First-principles data

orthorhombic bismuth metasilicate (space group No. 36) by r2SCAN => total magnetic moment per formula unit 0.00 μB
LuZrNS2 (space group No. 129) by HSE06 => net magnetic moment 0.00 μB/formula unit
CaCdSi2P4 (space group No. 7) by r2SCAN => total magnetic moment 0.00 μB/formula unit
Zn5TeSe4 (space group No. 119) by r2SCAN => magnetic moment 0.00 μB/formula unit